Within r2SCAN, Sc$_2$CuZn$_3$ (space group Pmm2) is found to have a ρλ along the worst axis of 20.3 ×10⁻¹⁶ Ω m².

Within r2SCAN+rVV10, Rb2SiS3 (space group C2/m) is found to have a first moment of the normalized rubidium partial phonon density of states of 72 cm^-1, a first moment of the normalized silicon partial phonon density of states of 388 cm^-1 and a first moment of the normalized sulfur partial phonon density of states of 224 cm^-1.